We ran r2SCAN+rVV10 with HSE06 band edges on β-Ta2N(10-10) on a cubic In2O3(100) substrate (remark: this method failed a lab check: a barrier's change between two metals on one substrate) and found that its n-type barrier height is -0.688 eV and its p-type barrier height is 3.29 eV.